Calculations on Hf6CuSb2 (P-62m) with r2SCAN yield a Sb 5p orbital occupancy per atom of 3.6 and a Sb 5p-band center vs. E_F (occupied states) of -3.95 eV. Calculations on TiNbMoRh (P4mm) with r2SCAN yield an E_f of -0.43 eV atom⁻¹. Calculations on Ta7Nb2Pd (P-1) with r2SCAN yield an elastic constant C45 of 8.6 GPa, an elastic constant C46 of -0.4 GPa and an elastic constant C56 of -1.6 GPa. Calculations on Ni4B3 (Pnma) (at 300 K) with r2SCAN (remark: metallic, and in good metals electrons carry most of the heat; the lattice part leaves out scattering by electrons, so may be too high) yield an a-axis κ_ph within one 100 nm crystallite of 4.9 W/m-K, an intragranular κ_lat along the b axis (grain size 100 nm) of 6.3 W/m-K and a c-axis κ_ph within one 100 nm crystallite of 5.6 W/m-K. With r2SCAN, we obtain for Cs3Re4O4(PO4)3 (P-43m) a shortest P–O bond length of 1.55 Å, a shortest Re–O bond length of 2.07 Å and a shortest Cs–O bond length of 3.20 Å. With r2SCAN shifted to the HSE06 gap+SOC, we obtain for TlPbSeCl (R3m) a calculated E_onset − E_g of 0.24 eV, a direct absorption edge (α = 10 μm⁻¹) of 2.28 eV, a direct-transition absorption coefficient α(589 nm) of 6.7 per μm and an ideal solar cell efficiency for a 0.5 μm thick absorber with direct absorption only of 25.7 %. With r2SCAN, we obtain for IrGaAl4 (I41/amd) an Al 3p orbital occupancy per atom of 1.9 and an Al 3p-band center vs. E_F (occupied states) of -3.84 eV. With MGGAC, we obtain for MoAsF6 (R-3) a magnetization M of 0.38 Bohr magnetons per atom. Calculations on SrSi6N8 (Imm2) (at 600 K) with r2SCAN yield a lattice contribution to the thermal conductivity parallel to a of 6.5 W/m-K, a κ_L along b of 6.3 W/m-K and a phonon thermal conductivity parallel to c of 9.1 W/m-K. With HSE06, we obtain for CuAl3 (R-3m) a density of states within about 0.4 eV of the Fermi energy of 0.334 states/eV per atom. With MS2, we obtain for LiYTe2 (P3m1) an E_f of -1.37 eV atom⁻¹. Calculations on TaIrSi (P21/m) with r2SCAN yield an E_f of -0.83 eV atom⁻¹. With r2SCAN, we obtain for Ca2Ni4AlSi3 (P-4m2) a real part of the dielectric constant at a wavelength of 633 nm of -5.7 and an imaginary dielectric function ε_2(633 nm) of 11. Calculations on Lu4Ru7Ge6 (Im-3m) with r2SCAN yield an absolute value of the nuclear quadrupole coupling constant of germanium of 12.2 MHz and a highest zero-field quadrupole resonance frequency of the Ge nuclei of 2.03 MHz. Calculations on Sr2Zn6Si3 (P-62m) with r2SCAN yield a worst-axis resistivity scaling figure of merit ρ_0 × λ of 65.2 ×10⁻¹⁶ Ω m². With HSE06, we obtain for TiIrCoGe (I-4m2) an E_f of -0.60 eV atom⁻¹.